First-principles data

compound; symmetry; theory; result
NbVCo2Si2; Pmn21; GGA-PBEsol; "crystal density 7.11 g/cm³; DOS at the Fermi level 0.36 per eV per atom"
SiCl₂; P2₁/m, #11; r²SCAN+rVV10; "crystal density 1.94 g/cm³; cohesive energy (E_coh) 3.65 eV atom⁻¹"